First-principles data

TmTe₃ (Cmcm) was studied in r2SCAN+rVV10, where its bare intraband plasma frequency ħω_p equals 6.05 eV, its smallest principal value of unscreened ħω_p equals 0.63 eV, its lowest bulk plasmon energy equals 16.89 eV, its plasmonic quality factor −ε1/ε2 at 633 nm equals 1.4 and its solar absorptance of an opaque sample equals 42 %.